{"compound": "LiIn", "space_group": "Fd-3m", "method": "optB86b-vdW", "unit cell volume [Å³]": 319.5, "number of formula units Z": 8}
{"compound": "CuF6Tc", "space_group": "R-3", "method": "PBEsol", "unit cell volume (hexagonal axes) [Å³]": 296.6, "number of atoms in the cell": 24, "volume per atom [Å³]": 12.36}
{"compound": "orthorhombic indium(II) sulfide", "space_group": "Pnnm", "method": "PET-MAD-S 1.6 (machine-learned potential)", "remark": "doubtful: it relaxed to a cell whose proportions differ from the given one's by over 8%", "unit cell volume [Å³]": 197.9, "number of formula units Z": 4}
{"compound": "rock-salt CsBr", "space_group": "Fm-3m", "method": "PBE+D4", "unit cell volume [Å³]": 388.9, "number of formula units Z": 4, "volume per atom [Å³]": 48.61}
{"compound": "RhZn2Ga", "space_group": "Cmme", "method": "r²SCAN+rVV10", "unit cell volume [Å³]": 217.3, "number of atoms in the cell": 16}
{"compound": "ordered Ga0.25Sc0.75N", "space_group": "Pmmm", "method": "PBE", "unit cell volume (8 atoms) [Å³]": 89.57, "volume per atom [Å³]": 11.20}
{"compound": "tellurium disulfide", "space_group": "R-3m", "method": "rev-vdW-DF2", "unit cell volume (hexagonal axes) [Å³]": 223.7, "number of formula units Z": 3, "volume per atom [Å³]": 24.86}
{"compound": "Na2AcYS4", "space_group": "P2/m", "method": "r²SCAN+D3(BJ)", "unit cell volume [Å³]": 196.3, "number of formula units Z": 1}
{"compound": "Ti2CN", "space_group": "Pnnm", "method": "r2SCAN", "unit cell volume (Z = 2) [Å³]": 78.84}
{"compound": "HgSeTe3Zn3", "space_group": "R3m", "method": "PBEsol+D3(BJ)", "unit cell volume (hexagonal axes) [Å³]": 666.8, "number of formula units Z": 3, "volume per atom [Å³]": 27.78}
{"compound": "CsPu(SO4)2", "space_group": "R-3", "method": "r²SCAN+U", "unit cell volume (hexagonal axes, Z = 3) [Å³]": 624.2, "volume per atom [Å³]": 17.34}
{"compound": "Pt2SrZn3", "space_group": "Cmcm", "method": "PET-OMat-S (machine-learned potential)", "unit cell volume (24 atoms) [Å³]": 468.0, "volume per atom [Å³]": 19.50}
{"compound": "CdNi3", "space_group": "I4/mmm", "method": "PBEsol", "unit cell volume (16 atoms) [Å³]": 198.2}
{"compound": "CaCo3O13P3", "space_group": "P21/m", "method": "r²SCAN+U", "unit cell volume [Å³]": 466.4, "number of atoms in the cell": 40}
{"compound": "MoNbRhTa", "space_group": "F-43m", "method": "MACE-MPA-0 (machine-learned potential)", "unit cell volume [Å³]": 263.5, "number of atoms in the cell": 16}
{"compound": "BiCsO6U", "space_group": "Imma", "method": "r2SCAN", "unit cell volume (36 atoms) [Å³]": 674.3, "volume per atom [Å³]": 18.73}